Simulation summary

[r2SCAN+rVV10 shifted to the HSE06 gap] MnSbSe2Br in Pnma: static refractive index n(0) = 3.04, optical permittivity ε_opt = 9.27, optical constant n at 589 nm = 3.56, optical birefringence (λ → ∞) = 0.344, optical anisotropy Δn (589 nm) = 0.593, direct absorption edge (α = 1 μm⁻¹) = 2.36 eV
[r2SCAN+U shifted to the HSE06 gap] Ce1 K1 Mn1 O6 W1 in R3m: static refractive index n(0) = 2.13, optical permittivity ε_opt = 4.55, optical constant n at 589 nm = 2.22, optical birefringence (λ → ∞) = 0.047, optical anisotropy Δn (589 nm) = 0.045, Abbe number Vd = 15
[r2SCAN+rVV10 shifted to the HSE06 gap] C18H16CdN14O2 in P-1: static refractive index n(0) = 1.85, optical permittivity ε_opt = 3.42, optical constant n at 589 nm = 1.91, optical birefringence (λ → ∞) = 0.514, optical anisotropy Δn (589 nm) = 0.597, Abbe number Vd = 19
[r2SCAN shifted to the HSE06 gap] Pt3 S6 Sn1 Tl2 in P-3m1: static refractive index n(0) = 3.02, optical permittivity ε_opt = 9.12, optical constant n at 589 nm = 3.65, optical birefringence (λ → ∞) = 0.088, optical anisotropy Δn (589 nm) = 0.297, direct absorption edge (α = 1 μm⁻¹) = 2.13 eV
[r2SCAN shifted to the HSE06 gap] NaMg4As3 in R-3m: static refractive index n(0) = 2.75, optical permittivity ε_opt = 7.55, optical constant n at 589 nm = 3.09, optical birefringence (λ → ∞) = 0.095, optical anisotropy Δn (589 nm) = 0.196, direct absorption edge (α = 1 μm⁻¹) = 1.81 eV
[r2SCAN shifted to the HSE06 gap + SOC] Cs2 Po2 Pt1 in Immm: static refractive index n(0) = 2.76, optical permittivity ε_opt = 7.64, optical constant n at 589 nm = 3.27, optical birefringence (λ → ∞) = 0.923, optical anisotropy Δn (589 nm) = 1.698, direct absorption edge (α = 1 μm⁻¹) = 1.66 eV
[r2SCAN shifted to the HSE06 gap] Cr2 Se4 V1 in C2/m: static refractive index n(0) = 3.29, optical permittivity ε_opt = 10.9, optical constant n at 589 nm = 4.13, optical birefringence (λ → ∞) = 0.076, optical anisotropy Δn (589 nm) = 0.597, direct absorption edge (α = 1 μm⁻¹) = 1.59 eV
[r2SCAN+rVV10 shifted to the HSE06 gap] B1 Bi1 S4 Sr1 in C2/m: static refractive index n(0) = 2.60, optical permittivity ε_opt = 6.77, optical constant n at 589 nm = 2.84, optical birefringence (λ → ∞) = 0.405, optical anisotropy Δn (589 nm) = 0.608, direct absorption edge (α = 1 μm⁻¹) = 2.72 eV